{"formula": "alpha-PtTi", "case": "+4.5% uniaxial deformation along [001]", "xc": "HSE06", "theoretical bandgap energy [eV]": 0.00}